Within r2SCAN+U, potassium copper palladium fluoride (K3CuPd2F9) in #12 is found to have a V/N of 14.7 Å3/atom.
Within r2SCAN, the Ga–Sr antisite pair in strontium gallium nitride (Sr3GaN3) in #176 (charge: 0) (remark: ends as another defect, in which an exchanged atom lies far from the site that it was given) is found to have a formation energy of a close antisite pair of 4.06 eV.
Within r2SCAN, BaLa2IrO6(O2) in P2/m is found to have a valence-band separation Ev1 − Ev2 within the VBM spin channel of 0.05 eV.
terbium iron germanide (TbFeGe2) in #11 was studied in r2SCAN, where its electric field gradient Vzz at Fe equals 3.21 ×10²¹ V/m² and its η of the EFG at Fe equals 0.37.